DFT results

Task: estimate the a learned potential, which relaxed it where DFT didn't result for Cs₂Nb₃Rh₃Te₁₂ (Pm).
Answer: MLFF-relaxed volume 33.41 Å3/atom, MLIP formation energy of the MLIP-relaxed structure -0.627 eV/atom and ML-potential energy above competing phases at the potential's own optimised structure 29 meV per atom

Task: estimate the hybrid DFT (HSE06) result for Ba3Er2O6 (R-3c) (remark: 4f levels left out).
Answer: theoretical minimum direct band gap 4.99 eV